Simulation summary

La2Au2AlInGa4 in Pmm2, 1 + 1 superlattice
functional: DFT-PBEsol
calculated energy gap: 0.00 eV

CrO2 in Pa-3, #205
functional: TM
mean density of states in a window of roughly ±0.4 eV centred on EF: 0.254 states/eV per atom
spin polarization around the Fermi energy: 99.94 %
largest single-site spin moment (m_max): 2.313 μ_B

Pt6PdSn in P4/mmm, #123
functional: DFT-PBEsol
mean density of states in a window of roughly ±0.4 eV centred on EF: 0.995 states/eV per atom

YP5O14 in C2/c, #15, F atom occupying an O lattice site (FO), on the 8f position with (x, y, z) = (0.08, 0.07, 0.09)
functional: hybrid DFT (HSE06)
(+/-) charge transition level above the VBM: 4.44 eV
(+/-) charge transition level below the CBM: 3.06 eV

La3Ag2Zn2Si4 in Immm, #71
functional: DFT (r2SCAN)
ε2 at 3 eV excluding the intraband (Drude) term: 14
ε2 at 5 eV excluding the intraband (Drude) term: 7.8

C17H10BrNO4 in P21, #4
functional: r2SCAN+rVV10
number of electrons in occupied 2p states per N atom: 1.8
centre of gravity of the occupied N 2p states with respect to the top of the valence band: -7.93 eV
number of electrons in occupied 4p states per Br atom: 5.0
centre of gravity of the occupied Br 4p states with respect to the top of the valence band: -2.05 eV

Ba2BN2F in Pnma, #62
functional: DFT (r2SCAN)
average net Bader charge per Ba atom: 1.56 e
average net Bader charge per B atom: 2.06 e
average net Bader charge per N atom: -2.16 e
average net Bader charge per F atom: -0.86 e

Sr3V2MoGe3 in Pmma, #51
functional: DFT (r2SCAN)
highest magnetic moment on any atom: 0.78 μ_B
volume magnetization μ0M: 0.00 T
absolute spin polarisation at the Fermi level: 0.00 %